{"compound": "tetragonal TaPt5Zn4", "space_group": "P4/mmm", "method": "DFT-r2SCAN", "volume-specific absorption cross-section σ_abs/V of a small sphere in H₂O (400–700 nm) [μm²/μm³]": 19, "volume-specific absorption cross-section σ_abs/V of a small sphere in H₂O (700–1350 nm) [μm²/μm³]": 4.3}
{"compound": "HfNbC2", "space_group": "P4/mmm", "method": "DFT-r2SCAN", "volume-specific absorption cross-section σ_abs/V of a small sphere in H₂O (400–700 nm) [μm²/μm³]": 13, "volume-specific absorption cross-section σ_abs/V of a small sphere in H₂O (700–1350 nm) [μm²/μm³]": 12}